Compound  Space group  Theory  Total magnetic moment per formula unit [μB]
CoTi2Zn2  I4/mmm  r2SCAN  1.5
Ca3CdO4  Cmmm  r2SCAN  0.00